monoclinic MoO3 (Pc) by r2SCAN+rVV10 → computed non-polar reference's band gap 1.70 eV